Simulation summary

scandium carbodiimide (Sc2(CN2)3) in R-3c / a learned potential, harmonic, at constant volume, on a structure that the potential relaxed and DFT didn't / lattice specific heat C_v at 298 K (harmonic phonons, ML potential): 173 J/(mol K)
AgPdNb3 in I4mm / r2SCAN meta-GGA / energy above the hull (EAH): 69 meV atom⁻¹ / cohesive energy (E_coh): 5.34 eV/atom / DOS at E_F: 0.56 per eV per atom / unenhanced Sommerfeld coefficient γ: 6.60 mJ/(mol K²) / density: 9.51 g/cm³
CaNiCoF6 in P42nm / r2SCAN+U / constant-volume heat capacity (Cv, 50 K): 36.0 J/(mol K) / constant-volume heat capacity (Cv, 100 K): 92.7 J/(mol K) / constant-volume heat capacity (Cv, 200 K): 164.7 J/(mol K) / constant-volume heat capacity (Cv, 298 K): 192.6 J/(mol K) / constant-volume heat capacity (Cv, 600 K): 216.0 J/(mol K) / constant-volume heat capacity (Cv, 1000 K): 221.4 J/(mol K)
forsterite (magnesium orthosilicate) (Mg2SiO4) in Pnma / r2SCAN, harmonic / upper edge divided by lower edge of the lowest-frequency gap in the r2SCAN phonon spectrum (set to 1 without a gap): 1.27 / zero-point energy (ZPE) calculated with r2SCAN: 87.2 meV atom⁻¹ / S_vib(298 K, r2SCAN): 93.1 J/(mol K) [experiment: standard entropy 94.01 J/(mol K) (forsterite, 298 K, assessed for consistency with phase equilibria)]
Hf24.4Zr3.8Lu3.4Al2.7O65.6 glass / r2SCAN+rVV10 (remark: a learned potential made the glass) / vibrational entropy at 300 K: 2.44 k_B per atom / ZPE: 68.0 meV atom⁻¹
Ga2V6C in I4/mmm / PBEsol+DMFT / electronic specific heat coefficient C_el/T: 32.481 mJ/(mol K²)
MgBiIO6 in P312 / r2SCAN meta-GGA / vibrational entropy S_vib at T = 50 K: 15.3 J/(mol K) / vibrational entropy S_vib at T = 100 K: 47.7 J/(mol K) / vibrational entropy S_vib at T = 200 K: 114.3 J/(mol K) / vibrational entropy S_vib at T = 298 K: 174.6 J/(mol K) / vibrational entropy S_vib at T = 600 K: 307.8 J/(mol K) / vibrational entropy S_vib at T = 1000 K: 416.7 J/(mol K)
AuSb2Xe2F12 in P-1 / r2SCAN+rVV10 / vibrational entropy S_vib at T = 50 K: 99 J/(mol K) / vibrational entropy S_vib at T = 100 K: 218 J/(mol K) / vibrational entropy S_vib at T = 200 K: 400 J/(mol K) / vibrational entropy S_vib at T = 298 K: 534 J/(mol K) / vibrational entropy S_vib at T = 600 K: 801 J/(mol K) / vibrational entropy S_vib at T = 1000 K: 1012 J/(mol K)